Calculated properties

When rocksalt sodium fluoride [Fm3̄m, No. 225] is calculated with LDA, the volume of the unit cell is 89.54 Å³ and the number of formula units Z is 4. We ran PW91 on tungsten monophosphide [P6̄m2, No. 187] and found that its volume of the unit cell (2 atoms) is 29.44 Å³.